Ru₈PbB₉ in Cc (middle pair) was studied in GGA-PBEsol (remark: doubtful: the cell, or its vacuum, may be too small for this result), where its defect pairing energy (negative when pairing is favourable) equals 0.146 eV.
CdGa₆N₂P₅ in C2 (far configuration) was studied in HSE (remark: doubtful: it includes the strain energy of another functional's geometry), where its defect pairing energy (negative when pairing is favourable) equals -0.331 eV.
Mg₂Ag₂Ga₂Se₅I in P1 (short dopant–dopant distance) was studied in r²SCAN (remark: doubtful), where its defect pairing energy (negative when pairing is favourable) equals -0.785 eV.
W₉Sn₂Pt₁₆ in C2/m (middle pair) was studied in PET-OMAD-S (machine-learned potential), where its defect pairing energy (negative when pairing is favourable) equals -0.027 eV.
Zn₈CS₇ in P3m1 (middle pair) was studied in GGA-PBEsol (remark: doubtful), where its defect pairing energy (negative when pairing is favourable) equals -0.029 eV.
Cd9Hg6Te2Se13 in Cm (far pair) was studied in HSEsol (remark: doubtful: it includes the strain energy of another functional's geometry), where its defect pairing energy (negative when pairing is favourable) equals -0.142 eV.
Within PET-OMat-S (machine-learned potential), In₇Al₂₈As₁₂S₂Sb₂₁ in P1 (short dopant–dopant distance) is found to have a defect pairing energy (negative when pairing is favourable) of 0.128 eV.